Simulation summary

SrPd2SiAs (space group I4mm) was studied in DFT (PBEsol), where its average DOS within approximately ±0.2 eV of the Fermi level equals 0.472 states/eV per atom, its VRH shear modulus G equals 44.11 GPa, its VRH-averaged elastic modulus E equals 115.7 GPa, its elastic stiffness coefficient c11 equals 170.7 GPa, its elastic stiffness coefficient c12 equals 46.39 GPa and its elastic stiffness coefficient c13 equals 81.34 GPa.
Within DFT (r2SCAN), the (10-10) facet of AuPd2InSn2 (space group P-3m1) (d_slab = 7.9 Å) (remark: doubtful) is found to have an average DOS within approximately ±0.2 eV of the Fermi level of 0.343 states/eV per atom.
Within HSE03, Nb6AlGa (space group Pm-3) (lattice fixed to that of Nb6AlSn) is found to have an average DOS within approximately ±0.2 eV of the Fermi level of 1.184 states/eV per atom.
Within r2SCAN+D3(BJ)-ATM, TiRh2Zn (space group Fm-3m) is found to have an average DOS within approximately ±0.2 eV of the Fermi level of 0.138 states/eV per atom, a ħω_p (directional average) of 2.418 eV and an orientation-averaged ρλ product of 46.28 10⁻¹⁶ Ω m².
CaNiC2 (space group Amm2) was studied in DFT (LDA), where its average DOS within approximately ±0.2 eV of the Fermi level equals 0.181 states/eV per atom, its mean Fermi speed equals 2.150 10⁵ m/s, its VRH shear modulus G equals 85.35 GPa, its VRH-averaged elastic modulus E equals 211.2 GPa, its Hill-averaged Poisson ratio equals 0.237 and its longitudinal sound speed in the polycrystalline material equals 7.577 km/s.
NbZn2Mg (space group P4/mmm) (lattice fixed to that of NbZn2Al) was studied in DFT (PBEsol), where its average DOS within approximately ±0.2 eV of the Fermi level equals 0.422 states/eV per atom, its mean Fermi speed equals 4.481 10⁵ m/s, its ħω_p (directional average) equals 4.372 eV, its unscreened plasma energy in the basal plane equals 4.494 eV, its ħω_p,c equals 4.117 eV and its orientation-averaged ρλ product equals 14.64 10⁻¹⁶ Ω m².
Ag (space group R-3m) was studied in hybrid DFT (HSE06), where its average DOS within approximately ±0.2 eV of the Fermi level equals 0.239 states/eV per atom and its mean Fermi speed equals 15.54 10⁵ m/s.
Within DFT (PBEsol), Zn3BeN2O (space group P4/mmm) is found to have an average DOS within approximately ±0.2 eV of the Fermi level of 0.072 states/eV per atom.
Within DFT (PBEsol), the (11-20) facet of NbTi2SiC4 (space group P3m1) (d_slab = 6.5 Å) is found to have an average DOS within approximately ±0.2 eV of the Fermi level of 0.419 states/eV per atom.
SnNbMoS6 (space group P3m1) was studied in rev-vdW-DF2, where its average DOS within approximately ±0.2 eV of the Fermi level equals 0.380 states/eV per atom.
Ba3InO (space group Pm-3m) (+2% biaxial strain in the (001) plane) was studied in rSCAN, where its average DOS within approximately ±0.2 eV of the Fermi level equals 0.920 states/eV per atom.
Within AM05, the (110) facet of Pd2AgSb (space group Fm-3m) (d_slab = 9.1 Å) (remark: doubtful) is found to have an average DOS within approximately ±0.2 eV of the Fermi level of 0.480 states/eV per atom.